Calculated properties

formula; space group; system; method; remark; lowest stable net charge [e]
gallium nitride GaN; -; gallium–boron defect pair (Ga_{i}–B_{Ga}); HSE06; "the host may rearrange around B_Ga–Ga_i(-1); shallow levels aren't counted"; -1
monoclinic HfO2; P21/c; Al on Hf's site next to Sr on Hf's site; HSE06; shallow levels aren't counted; -3